Computed values

Q: What does r2SCAN give for LaNi$_4$As$_2$ (R$\bar{3}$m)?
A: The mean Bader effective charge Q$_B$ of La is 1.50 e, the mean Bader effective charge Q$_B$ of Ni is -0.02 e and the mean Bader effective charge Q$_B$ of As is -0.70 e.

Q: What does r2SCAN give for Ca$_3$Cu$_4$Si$_4$ (Immm)?
A: The mean Bader effective charge Q$_B$ of Ca is 1.35 e, the mean Bader effective charge Q$_B$ of Cu is -0.27 e and the mean Bader effective charge Q$_B$ of Si is -0.74 e.

Q: What does r2SCAN+rVV10 give for CsInAl$_2$Cl$_8$ (R$\bar{3}$)?
A: The mean Bader effective charge Q$_B$ of Cs is 0.89 e, the mean Bader effective charge Q$_B$ of In is 0.85 e, the mean Bader effective charge Q$_B$ of Al is 2.46 e and the mean Bader effective charge Q$_B$ of Cl is -0.83 e.

Task: estimate the r2SCAN result for Ru$_2$InSi (P4/mmm).
Answer: mean Bader effective charge Q$_B$ of Ru -0.69 e, mean Bader effective charge Q$_B$ of In 0.54 e and mean Bader effective charge Q$_B$ of Si 0.83 e

Q: What does r2SCAN give for Ba$_3$RhO$_5$ (P4/mbm)?
A: The mean Bader effective charge Q$_B$ of Ba is 1.56 e, the mean Bader effective charge Q$_B$ of Rh is 1.27 e and the mean Bader effective charge Q$_B$ of O is -1.19 e.

Task: estimate the r2SCAN+rVV10 result for La$_7$TcBr$_{12}$ (R$\bar{3}$).
Answer: mean Bader effective charge Q$_B$ of La 1.58 e, mean Bader effective charge Q$_B$ of Tc -2.21 e and mean Bader effective charge Q$_B$ of Br -0.74 e

Q: What does r2SCAN+rVV10 give for NiAu$_2$(NH$_3$)$_2$(CN)$_4$ (C2/c)?
A: The mean Bader effective charge Q$_B$ of Ni is 1.33 e, the mean Bader effective charge Q$_B$ of Au is 0.32 e, the mean Bader effective charge Q$_B$ of C is 0.89 e, the mean Bader effective charge Q$_B$ of N is -1.34 e and the mean Bader effective charge Q$_B$ of H is 0.41 e.

Task: estimate the r2SCAN result for Sr$_2$AlRuO$_6$ (R$\bar{3}$m).
Answer: mean Bader effective charge Q$_B$ of Sr 1.65 e, mean Bader effective charge Q$_B$ of Al 2.59 e, mean Bader effective charge Q$_B$ of Ru 2.03 e and mean Bader effective charge Q$_B$ of O -1.32 e

Q: What does r2SCAN give for β-CoAl?
A: The mean Bader effective charge Q$_B$ of Co is -2.03 e and the mean Bader effective charge Q$_B$ of Al is 2.03 e.

Q: What does r2SCAN give for BaSrIn$_2$Sn$_2$ (P6$_3$/mmc)?
A: The mean Bader effective charge Q$_B$ of Ba is 1.28 e, the mean Bader effective charge Q$_B$ of Sr is 1.33 e, the mean Bader effective charge Q$_B$ of In is -0.39 e and the mean Bader effective charge Q$_B$ of Sn is -0.92 e.

Q: What does r2SCAN give for MgZrIr2 (P4/mmm)?
A: The mean Bader effective charge Q$_B$ of Mg is 1.62 e, the mean Bader effective charge Q$_B$ of Zr is 1.76 e and the mean Bader effective charge Q$_B$ of Ir is -1.69 e.

Task: estimate the r2SCAN result for LaCoSb (Cmcm).
Answer: mean Bader effective charge Q$_B$ of La 1.46 e, mean Bader effective charge Q$_B$ of Co -0.37 e and mean Bader effective charge Q$_B$ of Sb -1.09 e